PBEsol predicts that Zn2Al (Immm) has a unit cell volume of 89.98 Å³ and a number of atoms in the cell of 6.

r2SCAN predicts that Ag6Au5In (Immm) has a cell volume V (24 atoms) of 424.6 Å³.